## Mo3Pt3Co2 [Pmm2]
PBEsol results
conventional cell volume: 112.0 Å³
number of atoms in the cell: 8

## HgZnTe2 [R3m]
r2SCAN+D3(BJ)-ATM results
conventional cell volume (hexagonal axes): 755.9 Å³
number of formula units Z: 6

## InGaZnO4 [R3m]
PET-OMAD-S (machine-learned potential) results
conventional cell volume (hexagonal axes, Z = 3): 245.6 Å³

## Ag2CuAsS4 [I-42m]
r2SCAN+rVV10 results
conventional cell volume: 329.9 Å³
number of formula units Z: 2

## rock-salt TlCl
PET-OMAD-S (machine-learned potential) results
conventional cell volume (Z = 4): 253.7 Å³

## NiPt3O6 [Cmmm]
r2SCAN+U results
conventional cell volume: 223.2 Å³
number of atoms in the cell: 20

## CaCuSbTe3 [P21/m]
HSE06 results
conventional cell volume (12 atoms): 353.8 Å³

## VPt6Al [P4/mmm]
r2SCAN results
conventional cell volume (Z = 1): 117.9 Å³
volume per atom: 14.74 Å³